Calculated properties

We ran HSE on interstitial oxygen (O_i) in Ba4PtTi2O10 (space group Cmce) (remark: further charges may be stable) and found that its (0/2-) transition level above the valence band is 2.25 eV and its (0/2-) transition level below the conduction band is 1.45 eV. When tungsten-site tantalum (Ta_W) in Cu2WO4 (space group P-1) (lattice site 2i, frac. coords [0.49, 0.07, 0.82]) is calculated with DD-RSH-CAM (remark: further charges may be stable), the (0/-) acceptor level above the valence band is 2.21 eV and the (0/-) acceptor level below the conduction band is 1.03 eV. When the hydrogen interstitial (H_i) in TiSnO4 (space group Cm) is calculated with r2SCAN with HSE06 band edges (remark: further charges may be stable), the (+/0) donor level above the valence band is 3.17 eV and the (+/0) donor level below the conduction band is 0.50 eV. When the sulfur vacancy (V_S) in Sb4Se3S3 (space group P2_1/m) (at (0.06, 0.25, 0.88) on a 2e lattice site) is calculated with HSE (remark: further charges may be stable), the (2+/2-) transition level above the valence band is 1.19 eV and the (2+/2-) transition level below the conduction band is 0.38 eV. When the yttrium vacancy (V_Y) in CaYAuSe3 (space group P2_1/m) is calculated with r2SCAN with HSE06 band edges (remark: further charges may be stable), the (2-/3-) triple acceptor level above the valence band is 0.41 eV and the (2-/3-) triple acceptor level below the conduction band is 0.05 eV. When Mn on Ga's site in Ga2SiS (space group I-42d) is calculated with r2SCAN with HSE06 band edges (remark: further charges may be stable), the (0/-) acceptor level above the valence band is 1.07 eV and the (0/-) acceptor level below the conduction band is 1.04 eV. We ran HSE on Cs on Hg's site in CsLiHgS2 (space group Cmme) and found that its (+/0) donor level above the valence band is 0.47 eV, its (+/0) donor level below the conduction band is 3.02 eV, its (0/-) acceptor level above the valence band is 1.51 eV and its (0/-) acceptor level below the conduction band is 1.98 eV. We ran DD-RSH-CAM on Na on C's site in C (space group Fd-3m) and found that its (2-/3-) triple acceptor level above the valence band is 5.05 eV and its (2-/3-) triple acceptor level below the conduction band is 0.53 eV. We ran r2SCAN with HSE06 band edges on a zinc antisite on the copper site (Zn_Cu) in Ca3Cu2Zn2As4 (space group P-3m1) and found that its (+/0) donor level above the valence band is 0.64 eV and its (+/0) donor level below the conduction band is 0.03 eV. We ran r2SCAN+rVV10 with HSE06 band edges on the selenium vacancy (V_Se) in tetradymite-type Bi2Te2Se (remark: further charges may be stable) and found that its (2+/0) transition level above the valence band is 0.61 eV and its (2+/0) transition level below the conduction band is 0.10 eV. We ran HSE on the indium vacancy (V_In) in AgInSeS (space group Cc) (remark: further charges may be stable) and found that its (2+/+) double donor level above the valence band is 0.23 eV, its (2+/+) double donor level below the conduction band is 0.99 eV, its (+/0) donor level above the valence band is 0.38 eV, its (+/0) donor level below the conduction band is 0.84 eV, its (0/-) acceptor level above the valence band is 0.46 eV and its (0/-) acceptor level below the conduction band is 0.76 eV. When the oxygen vacancy (V_O) in SrBe3O4 (space group P-62c) (2d (2/3, 1/3, z) with z = 0.25) is calculated with HSE (remark: further charges may be stable), the (2+/+) double donor level above the valence band is 3.34 eV, the (2+/+) double donor level below the conduction band is 2.39 eV, the (+/0) donor level above the valence band is 4.08 eV and the (+/0) donor level below the conduction band is 1.65 eV. We ran HSE on the gallium vacancy (V_Ga) in beta-gallium monoselenide (remark: further charges may be stable) and found that its (0/-) acceptor level above the valence band is 0.06 eV, its (0/-) acceptor level below the conduction band is 1.82 eV, its (-/3-) transition level above the valence band is 1.86 eV and its (-/3-) transition level below the conduction band is 0.02 eV. When selenium-site bromine (Br_Se) in wurtzite magnesium selenide is calculated with r2SCAN+rVV10 with HSE06 band edges, the (+/0) donor level above the valence band is 3.62 eV and the (+/0) donor level below the conduction band is 0.07 eV. We ran DD-RSH-CAM on zinc-site aluminum (Al_Zn) in stannite CuZn2GaS4 and found that its (+/0) donor level above the valence band is 3.33 eV, its (+/0) donor level below the conduction band is 0.03 eV, its (0/-) acceptor level above the valence band is 3.34 eV and its (0/-) acceptor level below the conduction band is 0.02 eV. When the fluorine vacancy (Vac_F) in NaVO2F2 (space group P2_1) (Wyckoff position 2a (0.36, 0.5, 0.24)) is calculated with HSE (remark: further charges may be stable), the (+/0) donor level above the valence band is 2.39 eV and the (+/0) donor level below the conduction band is 1.47 eV. When molybdenum-site antimony (Sb_Mo) in molybdic anhydride-II (space group P2_1/m) is calculated with r2SCAN+rVV10 with HSE06 band edges, the (3+/2+) triple donor level above the valence band is 0.04 eV, the (3+/2+) triple donor level below the conduction band is 3.24 eV, the (2+/+) double donor level above the valence band is 1.08 eV, the (2+/+) double donor level below the conduction band is 2.21 eV, the (+/0) donor level above the valence band is 1.09 eV and the (+/0) donor level below the conduction band is 2.19 eV. We ran r2SCAN with HSE06 band edges on the oxygen vacancy (V_O) in rhombohedral C3S (space group R3m) (Wyckoff position 3a (0, 0, 0.94)) (remark: further charges may be stable; The perfect crystal gains by a distortion that a defect or a carrier set off in another calculation, so it is probably unstable at 0 K, and these numbers are for the undistorted form) and found that its (2+/+) double donor level above the valence band is 3.20 eV, its (2+/+) double donor level below the conduction band is 1.62 eV, its (+/0) donor level above the valence band is 4.32 eV and its (+/0) donor level below the conduction band is 0.50 eV. When the sulfur vacancy (V_S) in Cd2ZnSe2S (space group Cmc2_1) is calculated with DD-RSH-CAM (remark: further charges may be stable), the (2+/0) transition level above the valence band is 1.33 eV and the (2+/0) transition level below the conduction band is 1.25 eV. When silver-site strontium (Sr_Ag) in chalcopyrite silver aluminium diselenide is calculated with HSE (remark: further charges may be stable), the (+/0) donor level above the valence band is 2.27 eV and the (+/0) donor level below the conduction band is 0.03 eV. When the selenium–vacancy pair (Se_Si–V_Si) in elemental silicon (Si) is calculated with HSE, the (+/0) donor level above the valence band is 0.56 eV, the (+/0) donor level below the conduction band is 0.59 eV, the (0/-) acceptor level above the valence band is 1.03 eV and the (0/-) acceptor level below the conduction band is 0.12 eV. When sulfur-site fluorine (F_S) in MgPSeS2 (space group C2/m) is calculated with HSE, the (+/0) donor level above the valence band is 1.12 eV, the (+/0) donor level below the conduction band is 2.33 eV, the (0/-) acceptor level above the valence band is 1.16 eV and the (0/-) acceptor level below the conduction band is 2.29 eV. We ran HSE on the oxygen vacancy (V_O) in BaLa2O4 (space group Fd-3m) (remark: further charges may be stable) and found that its (2+/+) double donor level above the valence band is 2.70 eV, its (2+/+) double donor level below the conduction band is 2.14 eV, its (+/0) donor level above the valence band is 4.00 eV and its (+/0) donor level below the conduction band is 0.83 eV. We ran HSE on sulfur-site nitrogen (N_S) in HP2-silicon(IV) sulfide (space group P2_1/c) (at (0.41, 0.14, 0.58) on a 4e lattice site) and found that its (+/0) donor level above the valence band is 1.09 eV, its (+/0) donor level below the conduction band is 2.77 eV, its (0/-) acceptor level above the valence band is 1.22 eV and its (0/-) acceptor level below the conduction band is 2.64 eV. We ran r2SCAN+rVV10 with HSE06 band edges on interstitial aluminum (Al_i) in GaAl4Sb5 (space group Imm2) (remark: further charges may be stable) and found that its (+/0) donor level above the valence band is 1.58 eV and its (+/0) donor level below the conduction band is 0.02 eV. When interstitial Tl in Tl3BSe3 (space group P21/m) is calculated with r2SCAN+rVV10 with HSE06 band edges, the (+/0) donor level above the valence band is 0.97 eV and the (+/0) donor level below the conduction band is 0.26 eV. When Zn on Cu's site in Cu3PSe4 (space group I-42m) (site 4d at 0 0.5 0.25) is calculated with DD-RSH-CAM (remark: further charges may be stable), the (+/0) donor level above the valence band is 1.02 eV and the (+/0) donor level below the conduction band is 0.03 eV. We ran r2SCAN+rVV10 with HSE06 band edges on Ge vacancy in Cu2CdGeTe3S (space group Cm) and found that its (2-/3-) triple acceptor level above the valence band is 0.62 eV and its (2-/3-) triple acceptor level below the conduction band is 0.14 eV. We ran HSE on O vacancy in BaAl4O7 (space group Pnma) (site 8d at 0.11 0.61 0.65) (remark: further charges may be stable) and found that its (2+/0) transition level above the valence band is 3.93 eV and its (2+/0) transition level below the conduction band is 2.10 eV. When Sn on In's site in ZnIn2TeSe3 (space group P1) (site 1a at 0.26 0.77 0.51) is calculated with DD-RSH-CAM (remark: further charges may be stable), the (+/-) transition level above the valence band is 1.59 eV and the (+/-) transition level below the conduction band is 0.39 eV. When the hydrogen interstitial (H_i) in kesterite Ag2ZnGeSe4 is calculated with r2SCAN with HSE06 band edges, the (+/-) transition level above the valence band is 1.14 eV and the (+/-) transition level below the conduction band is 0.12 eV. When Sb on Ge's site in BaGeSi3O9 (space group P-6c2) is calculated with r2SCAN with HSE06 band edges, the (+/-) transition level above the valence band is 4.48 eV and the (+/-) transition level below the conduction band is 1.52 eV.